* hexagonal Gd2O3 (P-3m1): MACE-MPA-0+D3(BJ) (machine-learned potential) unit cell volume 70.45 Å³, number of formula units Z 1
* LiTiPtIn (F-43m): r2SCAN unit cell volume (16 atoms) 253.6 Å³, volume per atom 15.85 Å³
* NiFe (R-3m): PBEsol unit cell volume (hexagonal axes) 129.8 Å³, number of formula units Z 6, volume per atom 10.82 Å³
* TiW10Mo3S (P4/nmm): r2SCAN unit cell volume 479.1 Å³, number of atoms in the cell 30, volume per atom 15.97 Å³
* MgSbAlTe4 (I-4): rVV10 unit cell volume (Z = 2) 500.2 Å³, volume per atom 35.73 Å³
* BaScB2O6 (R-3): SevenNet-0 (machine-learned potential) unit cell volume (hexagonal axes) 409.0 Å³, number of formula units Z 3
* Ag2HgSiSeTe3 (Cm): r2SCAN unit cell volume (Z = 2) 481.6 Å³
* WMo2STeSe4 (Cm): r2SCAN+rVV10 unit cell volume 380.9 Å³, number of formula units Z 2
* Li2InGaS4 (I-42m): PET-MAD-S 1.6+D3(BJ) (machine-learned potential) unit cell volume (16 atoms) 331.8 Å³
* BaAl2S4 (I422): PET-MAD-S 1.6 (machine-learned potential) unit cell volume (14 atoms) 361.1 Å³
* Ca7ScAs2 (R-3m): r2SCAN unit cell volume (hexagonal axes, 30 atoms) 1101 Å³
* Li2MnO3 (Immm): r2SCAN unit cell volume 95.52 Å³, number of atoms in the cell 12
* Mg3Ga5 (Cmcm): r2SCAN unit cell volume (Z = 4) 608.3 Å³
* TaSi4C5 (Cm): PET-OMat-S (machine-learned potential) unit cell volume 224.8 Å³, number of formula units Z 2
* MgCdGe (I-4m2): SevenNet-0 (machine-learned potential) (remark: doubtful: it relaxed to a cell whose proportions differ from the given one's by over 8%) unit cell volume 141.8 Å³, number of atoms in the cell 6, volume per atom 23.63 Å³
* Ba2Cu2CrO5 (Immm): PBE+U unit cell volume 290.2 Å³, number of atoms in the cell 20